[r2SCAN+D3(BJ)] MgIn2SnO6 (R3), +1% axial strain in the [1-100] direction: mean electronic dielectric constant ε_∞ = 4.030, directionally averaged long-wavelength refractive index = 2.007
[DFT-PBEsol] Sr6S5Se (C2/m): mean electronic dielectric constant ε_∞ = 4.942, directionally averaged long-wavelength refractive index = 2.223